Simulation summary

compound, space group, method, remark, result
trigonal Mg2HgMnTe4, P3m1, r²SCAN, not the ground state, unit cell volume (Z = 1) 270.5 Å³
cubic ZrW2O8, P213, PBE, -, unit cell volume (Z = 4) 801.2 Å³; volume per atom 18.21 Å³
tetragonal NiCu2Zn, P4/mmm, r²SCAN, -, unit cell volume (4 atoms) 46.22 Å³
Hf2InC, R3m, PET-OMAD-S (machine-learned potential), -, unit cell volume (hexagonal axes) 207.2 Å³; number of atoms in the cell 12; volume per atom 17.27 Å³
ZrRu2Si2, I4/mmm, r²SCAN, -, unit cell volume 155.2 Å³; number of atoms in the cell 10
rhombohedral Ti4W2AlSn, R-3m, PBE, -, unit cell volume (hexagonal axes) 399.2 Å³; number of formula units Z 3
Ti3Nb2Mo, P21/m, r²SCAN, -, unit cell volume 203.8 Å³; number of atoms in the cell 12; volume per atom 16.98 Å³
trigonal Ba2TiNbS6, P-3m1, PET-OMAD-S (machine-learned potential), -, unit cell volume 223.0 Å³; number of formula units Z 1
rocksaline MgWN2, -, r²SCAN, -, unit cell volume 77.63 Å³; number of formula units Z 2
tetragonal Mg3NbAu4, P4/mmm, r²SCAN, -, unit cell volume (Z = 1) 139.2 Å³
monoclinic NaLiAl2O4, C2/m, PBEsol, -, unit cell volume 141.9 Å³; number of atoms in the cell 16; volume per atom 8.866 Å³
hexagonal CaAgSb, P-6m2, PET-OMat-S (machine-learned potential), -, unit cell volume (9 atoms) 237.3 Å³; volume per atom 26.37 Å³
orthorhombic ZnFeO2, Pmc21, r²SCAN+U, -, unit cell volume (8 atoms) 97.44 Å³
LiW2N4H3, R3m, vdW-DF3-opt2, -, "unit cell volume (hexagonal axes, Z = 3) 260.7 Å³"
monoclinic WTe3, P21/c, r²SCAN+rVV10, -, unit cell volume (32 atoms) 889.3 Å³; volume per atom 27.79 Å³
tetragonal Al2GeS, I-42d, r²SCAN, -, unit cell volume (16 atoms) 349.1 Å³; volume per atom 21.82 Å³
orthorhombic CdSiPBi, I212121, HSE06, -, unit cell volume 425.9 Å³; number of atoms in the cell 16
hexagonal ThRh6SbAs3, P-6m2, r²SCAN, -, unit cell volume 182.6 Å³; number of atoms in the cell 11
K2NiF4-type Rb2ZnF4, I4/mmm, HSE06, -, unit cell volume (14 atoms) 240.7 Å³
triclinic Gd7Cu16TaO32, P1, r²SCAN+U, -, unit cell volume 630.0 Å³; number of formula units Z 1; volume per atom 11.25 Å³
BaRuPtO6, P312, SevenNet-l3i5 (machine-learned potential), -, unit cell volume (Z = 1) 139.6 Å³; volume per atom 15.51 Å³
TaRu7, P-6m2, WC, -, unit cell volume 112.0 Å³; number of formula units Z 1
trigonal Nb20Ge14C, P-31m, r²SCAN, -, unit cell volume 571.5 Å³; number of atoms in the cell 35; volume per atom 16.33 Å³
cubic MgSnF6, Fm-3m, PET-MAD-S 1.6 (machine-learned potential), -, unit cell volume (32 atoms) 489.5 Å³
Tl2MgSn2S6, C2/m, r²SCAN+rVV10, -, unit cell volume (22 atoms) 544.1 Å³; volume per atom 24.73 Å³
AcRhTe, F-43m, r²SCAN, -, unit cell volume 331.9 Å³; number of atoms in the cell 12
spinel HgCr2Se4, -, OFR2, -, unit cell volume 1230 Å³; number of formula units Z 8
Ni7(PO4)6, P-1, r²SCAN+U, -, unit cell volume (Z = 1) 393.7 Å³
chalcopyrite LiGaTe2, -, LDA, -, unit cell volume (16 atoms) 451.0 Å³
rhombohedral ordered W0.75Mo0.25, R-3m, r²SCAN, -, "unit cell volume (hexagonal axes, 12 atoms) 190.9 Å³"
cubic SnO, P213, r²SCAN, -, unit cell volume 145.3 Å³; number of formula units Z 4; volume per atom 18.16 Å³
fcc Pd, -, r²SCAN, -, unit cell volume 59.71 Å³; number of atoms in the cell 4; volume per atom 14.93 Å³